Computed values

Within r²SCAN, harmonic, at constant volume, BaAl2O(BO3)2 (R32) is found to have a harmonic heat capacity at 298 K by r2SCAN of 187 J/(mol K). Within r²SCAN, harmonic, at constant volume, TaMg2LaN4 (I-42m, tetragonal) is found to have a harmonic heat capacity at 298 K by r2SCAN of 151.2 J/(mol K). TiCrN2 (I4_1/amd, tetragonal) was studied in r²SCAN, harmonic, at constant volume, where its harmonic heat capacity at 298 K by r2SCAN equals 73.6 J/(mol K). delafossite CuRhO2 (R-3m) was studied in r²SCAN, harmonic, at constant volume, where its harmonic heat capacity at 298 K by r2SCAN equals 74.4 J/(mol K).